With MACE-MPA-0 (machine-learned potential), we obtain for LiMgPdSn-type TiFeCoAl a shear modulus (Hill average) of 111.7 GPa, a Young's modulus (Hill average) of 280.4 GPa, an elastic constant C11 of 315.2 GPa, an elastic constant C12 of 128.6 GPa, an elastic constant C44 of 126.0 GPa and a Poisson's ratio (Hill average) of 0.255.
Calculations on SrGeSe2 (No. 14) with HSE06 yield a calculated band gap of 2.0 eV.
With mTASK, we obtain for WNb2S6 (No. 187) (under 1 GPa pressure) a calculated band gap of 0.0 eV.
With r²SCAN, we obtain for the 119Sn Mössbauer spectrum of NiRhSn2 (No. 164) an isomer shift against CaSnO3 or SnO2 (Sn) of 1.84 mm/s, a quadrupole splitting (Sn) of -0.66 mm/s, a field gradient Vzz (Sn) of 7.97 ×10²¹ V/m² and a field gradient's asymmetry (Sn) of 0.00.